Calculated properties

formula	space group	functional	unit cell volume [Å³]	number of formula units Z	volume per atom [Å³]
Li2RhNi2C2	No. 55	PBE	135.4	2	9.670